| Crystal | Space group | Case | experiment | Method | Remark | Result |
|---|---|---|---|---|---|---|
| Sc1 Sn1 Zn1 | P6$_{3}$/mmc | - | - | DFT-r2SCAN | - | TCR at 300 K 0.36 % per K; 77 K resistivity 4.0 micro-ohm cm; lowest 8 nm nanowire resistivity among the three axes at 300 K 68 micro-ohm cm; current-weighted electron mean free path at 300 K 18 nm; τ$_{Drude}$ (300 K) 35 fs; electronic contribution to the thermal conductivity at 300 K (Wiedemann–Franz law) 29 W/(m·K) |
| Nb2 Ti1 Zr1 | P4mm | - | - | DFT-r2SCAN | - | bulk modulus K 120 GPa |
| Ag1 Cl7 Cs2 | I4/mmm | - | - | BEEF-vdW | - | frequency of the lowest Γ-point optical mode (negative values denote imaginary frequencies) 30.58 cm^-1 |
| Ho2ReB6 | Pbam | - | - | DFT-r2SCAN | 4f moments left out | net spin moment 0.00 μB per atom |
| Ga1 Mo1 Sc1 | Imma | - | - | DFT-r2SCAN | - | unscreened intraband plasma energy 4.02 eV; minimum Drude plasma frequency over polarization directions 3.11 eV; first (lowest) plasmon energy 17.61 eV; opaque-surface solar absorptance α$_{sol}$ 41 %; fraction of daylight transmitted by a 10-nm-thick film 21 %; width of the energy range where the principal components of Re ε differ in sign 0.00 eV |
| C16H22ORu | P-1 | - | - | r2SCAN+rVV10 | - | magnitude of the O quadrupole coupling constant 0.605 MHz; highest zero-field quadrupole resonance frequency of the O nuclei 0.171 MHz |
| Fe1 N1 | F$\bar{4}$3m | - | - | DFT-r2SCAN | - | net spin moment 0.00 μB per atom |
| SiC | P63mc | - | SiC (6H, P63mc): hole mass = 1 m_e (p-type, Hall measurements) | DFT-r2SCAN | - | m$_{e}$* (DOS) 0.98 mₑ; effective DOS N$_{c}$ (T = 300 K) 2.4e+19 cm⁻³; gap to the next-higher conduction band 0.00 eV; m$_{h}$* 1.4 mₑ; hole density-of-states effective mass 2.3 mₑ; valence band effective density of states N$_{v}$ at 300 K 8.9e+19 cm⁻³ |
| BiIn2IrO8 | Cmmm | - | - | DFT-r2SCAN | - | Bi a-axis RMS displacement at 298 K 0.057 Å; root-mean-square displacement of bismuth atoms along b at 298 K 0.076 Å; rms thermal displacement of Bi atoms parallel to c at 298 K 0.052 Å; In a-axis RMS displacement at 298 K 0.071 Å; root-mean-square displacement of indium atoms along b at 298 K 0.068 Å; rms thermal displacement of In atoms parallel to c at 298 K 0.055 Å |
| Ba2MgAu2 | Ibam | - | - | DFT-r2SCAN | - | ⟨q$_{Bader}$⟩(Ba) 1.21 e; ⟨q$_{Bader}$⟩(Mg) 1.33 e; ⟨q$_{Bader}$⟩(Au) -1.88 e |
| Mg2 P2 Sr1 | P$\bar{3}$m1 | +2.4% axial strain in the [0001] direction | - | DFT-r2SCAN | - | lattice parameter along the a axis 4.276 Å; unit-cell parameter c 7.431 Å; crystal density 2.797 g cm⁻³; average nearest-neighbor distance ⟨d$_{NN}$⟩ 2.705 Å; smallest first-neighbour distance of magnesium 2.588 Å; d$_{max}$ from Mg to its first coordination shell 2.670 Å |
| Hf5 Rh3 | P4/mmm | - | - | DFT-r2SCAN | - | σ$_{abs}$/V for a small spherical nanoparticle in water at λ = 400–700 nm 16 μm²/μm³; σ$_{abs}$/V for a small spherical nanoparticle in water at λ = 700–1350 nm 4.9 μm²/μm³ |